Simulation summary

| Crystal | Symmetry | Functional | Energy above the convex hull [meV atom⁻¹] | E_coh [eV per atom] | Calculated density [g/cm³] | Heat of formation with spin-orbit effects included [eV per atom] |
|---|---|---|---|---|---|---|
| Y₃PdSn₂ | Pnma | DFT (r2SCAN) | 0.0 | 4.75 | 6.40 | -0.920 |
| YBiO4 | I41/a | DFT (r2SCAN) | 8 | 5.16 | 7.59 | -2.128 |